PdTeI in P4₂/mmc
functional: r²SCAN
superconducting gap Δ: 0.16 meV
spread in the pairing gap Δ: 110 %
superconducting London penetration depth: 63 nm
superconducting coherence length: 680 nm
electronic specific heat coefficient γ including electron-phonon enhancement: 2.8 mJ/(K² mol of formula units)
density of states at the Fermi level for both spins: 0.25 per eV per atom

Heusler ScAu₂In
functional: r²SCAN
superconducting gap Δ: 0.22 meV
spread in the pairing gap Δ: 57 %
superconducting London penetration depth: 41 nm
superconducting coherence length: 450 nm
electronic specific heat coefficient γ including electron-phonon enhancement: 6.8 mJ/(K² mol of formula units)
density of states at the Fermi level for both spins: 0.43 per eV per atom

ScPtGe in Pnma
functional: PBEsol + spin-orbit coupling
superconducting gap Δ: 0.064 meV
superconducting London penetration depth: 66 nm
superconducting coherence length: 1100 nm
electronic specific heat coefficient γ including electron-phonon enhancement: 3.8 mJ/(K² mol of formula units)
density of states at the Fermi level for both spins: 0.38 per eV per atom
plasma frequency: 3.6 eV

LaRu₂As₂ in I4/mmm
functional: r²SCAN
superconducting gap Δ: 1.1 meV
spread in the pairing gap Δ: 80 %
superconducting London penetration depth: 73 nm
superconducting coherence length: 40 nm
electronic specific heat coefficient γ including electron-phonon enhancement: 13 mJ/(K² mol of formula units)
density of states at the Fermi level for both spins: 0.47 per eV per atom

NiPdP in P6̄2m
functional: r²SCAN
superconducting gap Δ: 0.30 meV
spread in the pairing gap Δ: 22 %
superconducting London penetration depth: 63 nm
superconducting coherence length: 150 nm
electronic specific heat coefficient γ including electron-phonon enhancement: 7.3 mJ/(K² mol of formula units)
density of states at the Fermi level for both spins: 0.65 per eV per atom